{"compound": "Cs3 Cu1 S9 Te1", "space_group": "#64", "method": "HSE06", "calculated band gap E_g [eV]": 2.36}
{"compound": "As1 Cu3 F6 O2", "space_group": "#12", "method": "r2SCAN+U+rVV10", "mean net atomic charge of Cu from Bader analysis [e]": 1.08, "mean net atomic charge of As from Bader analysis [e]": 3.23, "mean net atomic charge of O from Bader analysis [e]": -1.12, "mean net atomic charge of F from Bader analysis [e]": -0.71}
{"compound": "Ba2 Ge3 Mg4 Sn1", "space_group": "#115", "method": "r2SCAN", "ε″ (interband, 0.5 eV)": 23, "ε″ (interband, 0.75 eV)": 7.9, "ε″ (interband, 1 eV)": 4.7, "ε″ (interband, 1.25 eV)": 5.1, "ε″ (interband, 1.5 eV)": 6.9, "ε″ (interband, 2 eV)": 12}
{"compound": "C14H12Cl3N5Os", "space_group": "C2/c", "method": "r2SCAN+rVV10", "valence-band separation E_v1 − E_v2 [eV]": 0.00}
{"compound": "Ca1 F6 Mn1", "space_group": "#148", "system": "start: r²SCAN", "method": "spin-polarised G0W0 from r2SCAN (with r2SCAN+U's spin-orbit coupling added)", "E_g (r²SCAN+G₀W₀+SOC) [eV]": 6.93, "CBM spin splitting (G0W0+SOC, r²SCAN starting point) [eV]": 0.04, "r2SCAN+G0W0+SOC separation between the conduction band edge and the lowest unoccupied d state [eV]": 0.00}
{"compound": "Br2 H6 Mg1 N2", "space_group": "#62", "method": "r2SCAN+rVV10 and r2SCAN", "electron polaron coupling constant α": 2.05, "conduction-band polaron binding energy [meV]": 75, "electron polaron effective mass [m_0]": 0.52, "Fröhlich coupling constant α for holes": 4.18, "E_bind of the hole polaron [meV]": 157, "hole-polaron mass m_pol [m_0]": 4.0}
{"compound": "Ba4 H4 Se1 Te1", "space_group": "#65", "method": "PBEsol", "E_form [eV/atom]": -1.08}
{"compound": "CoAl2Si2", "space_group": "C2/m", "method": "r2SCAN", "bulk elastic modulus [GPa]": 135}
{"compound": "Mg1 O8 Ti4", "space_group": "#216", "method": "r2SCAN+U shifted to the HSE06 gap", "refractive index in the long-wavelength limit": 2.52, "electronic dielectric constant": 6.38, "589 nm refractive index": 1.76, "optical absorption edge at 1 μm⁻¹ (direct transitions only) [eV]": 1.40, "calculated E_onset − E_g [eV]": 0.27, "optical absorption edge at 10 μm⁻¹ (direct transitions only) [eV]": 1.43}
{"compound": "Cu1 N1 S1 Zr1", "space_group": "#166", "system": "T = 300 K", "method": "r2SCAN", "phonon frequency below which 50% of the heat is carried for a grain size of 100 nm [cm⁻¹]": 103, "phonon frequency below which 90% of the heat is carried for a grain size of 100 nm [cm⁻¹]": 448}
{"compound": "B2 O4 Sr1", "space_group": "#9", "method": "r2SCAN", "formation energy relative to the convex hull [meV per atom]": 49, "atomisation energy per atom [eV/atom]": 6.52, "D_calc [g cm⁻³]": 3.72}
{"compound": "Ba2Cu2O5", "space_group": "Pna21", "system": "at 300 K", "method": "r2SCAN", "lattice thermal conductivity along the a axis within a single 100 nm grain [W m⁻¹ K⁻¹]": 1.6, "single-grain lattice thermal conductivity κ_l (b axis, 100 nm grain) [W m⁻¹ K⁻¹]": 1.8, "c-axis κ_ph within one 100 nm crystallite [W m⁻¹ K⁻¹]": 1.6}
{"compound": "Hg₂GeSe₄(001) deposited on GaAs(100)", "method": "r2SCAN+rVV10", "work of separation (WoS) [J/m²]": 1.03, "shortest interfacial contact distance [Å]": 2.50, "interface dipole barrier [eV]": -0.614}
{"compound": "Ba2 Hf1 O4", "space_group": "#139", "system": "N on the O site, 4c position, (x, y, z) = (0, 0.5, 0), growth chemical potentials minimizing the defect's E_form", "method": "r2SCAN with HSE06 band edges", "formation energy (charge 0, Fermi level at VBM) [eV]": 1.64, "formation energy (charge -1, Fermi level at VBM) [eV]": 3.60}
{"compound": "Ge1 Mg2 Pt1", "space_group": "#194", "method": "r2SCAN", "distance between the nearest platinum and germanium atoms [Å]": 2.53, "distance between the nearest magnesium and platinum atoms [Å]": 2.82}
{"compound": "C₈H₁₁FeO₅", "space_group": "#11", "method": "r2SCAN+rVV10", "average on-site plus induced spin moment μ_s per Fe [μB]": 5}
{"compound": "Cu3 Mg2 Sb1", "space_group": "#164", "method": "HSE06", "E_form [eV/atom]": -0.06}
{"compound": "Al3 In2 Pd1 Y3", "space_group": "#189", "method": "PBEsol", "lowest optical phonon frequency at Γ (imaginary shown as negative) [cm⁻¹]": 100.0, "phonon-limited basal-plane resistivity at 300 K [μΩ cm]": 29.71, "phonon-induced electrical resistivity in the c direction at 300 K [μΩ cm]": 38.53, "λ_e-ph": 0.218, "conduction-electron mean free path at 300 K [nm]": 9.437}
{"compound": "As1 Cd1 K1", "space_group": "#129", "method": "HSE06", "calculated band gap E_g [eV]": 0.83}
{"compound": "As1 Bi1 Ir2 Ti2", "space_group": "#6", "system": "Se on the As site, site multiplicity 1, Wyckoff letter b, coordinates 0.62, 0.5, 0.39", "method": "r2SCAN with HSE06 band edges", "remark": "further charges may be stable", "ZPL for capture of a valence-band hole (initial charge state 0) [eV]": 1.08, "relaxation energy E_rel (hole capture, initial charge 0) [eV]": 0.04, "luminescence band maximum for radiative capture of a hole by the defect with charge 0 [eV]": 1.05, "FWHM at 300 K of the luminescence from hole capture by a centre of charge 0 [eV]": 0.10}
{"compound": "Cu1 P3 W2", "space_group": "#12", "method": "r2SCAN", "ε′(633 nm)": 4.6, "imaginary dielectric function ε_2(633 nm)": 19}
{"compound": "Rb5K3H8", "space_group": "R-3m", "method": "r2SCAN+rVV10", "mean net atomic charge of Rb from Bader analysis [e]": 0.77, "mean net atomic charge of K from Bader analysis [e]": 0.79, "mean net atomic charge of H from Bader analysis [e]": -0.77}
{"compound": "Bi1 O3 Sc1", "space_group": "#15", "system": "T = 600 K", "method": "r2SCAN", "κ_lat (a axis) [W m⁻¹ K⁻¹]": 1.6, "κ_L,b [W m⁻¹ K⁻¹]": 1.4, "c-axis lattice thermal conductivity [W m⁻¹ K⁻¹]": 1.5}
{"compound": "Fe1 In1 O3 (011)", "space_group": "#62", "method": "r2SCAN", "E_surf [J/m²]": 1.34}